{"formula": "Th(100)/BaSrTi₂O₆(110) [perovskite (100)] interface", "xc": "r2SCAN+rVV10", "remark": "this method failed a lab check: work of separation", "work of separation [J/m2]": 2.52}
{"formula": "rhombohedral Sb", "sg": "R-3m", "xc": "r2SCAN+rVV10", "rms atomic displacement of antimony per Cartesian direction at 0 K [Å]": 0.041}
{"formula": "ZrAuZn₁₁", "sg": "C2/m, monoclinic", "xc": "DFT (r2SCAN)", "computed VBM–CBM gap [eV]": 0.00}
{"formula": "TiGeO₄", "sg": "I4̄m2, tetragonal", "xc": "SevenNet-l3i5 (machine-learned potential)", "lowest zone-center optical phonon frequency (negative if imaginary) [cm⁻¹]": 162.8}
{"formula": "SeS", "sg": "C2, monoclinic", "xc": "r2SCAN+rVV10", "electron effective mass m_e* at 5° from c [m₀]": 0.47, "electron effective mass along the b axis [m₀]": 1.1, "CB effective mass m_e* at 5° from the a* direction [m₀]": 2.1}
{"formula": "(001)-oriented KY₂CuS₄ surface", "sg": "Cmcm, orthorhombic", "case": "terminated by a half layer of KCuS, with S beneath", "xc": "DFT (r2SCAN)", "E − E_VBM of occupied surface states [eV]": 0.48, "average surface stress (f_xx + f_yy)/2 (positive in tension) [N/m]": 0.1}
{"formula": "SrAuScS₃", "sg": "Pnma, orthorhombic", "xc": "DFT (r2SCAN)", "m_h* along b [m₀]": 0.42, "c-axis hole mass m_h,c [m₀]": 2.9, "hole eff. mass (a direction) [m₀]": 5.7}
{"formula": "Pt₂SSe₂Te", "sg": "Cm, monoclinic", "case": "P_{S} (site 1 of 2), 1 of 6 replaced", "xc": "HISS", "mean density of states in a window of roughly ±0.4 eV centred on E_F [states/eV per atom]": 0.089}
{"formula": "hexagonal CdS(112̄0)/RbLuO₂(101̄4) interface", "xc": "r2SCAN+rVV10", "work of separation [J/m2]": 0.627, "minimum atom–atom distance between film and substrate [Å]": 2.20, "potential step due to the interface dipole [eV]": 1.60}
{"formula": "NiTaO4", "sg": "I41md", "case": "at 300 K", "xc": "r2SCAN+U", "frequency at 50% cumulative lattice thermal conductivity [cm⁻¹]": 66, "frequency at 90% cumulative lattice thermal conductivity [cm⁻¹]": 228}
{"formula": "Cu₂CaGeSe₄", "sg": "I4̄2m, tetragonal", "xc": "DFT (PBEsol)", "lowest zone-center optical phonon frequency (negative if imaginary) [cm⁻¹]": 24.17}
{"formula": "LiEuAs", "sg": "Pnma, orthorhombic", "xc": "r2SCAN+U", "average spin moment m_s per Eu site including the moments it induces [μB]": 6.98}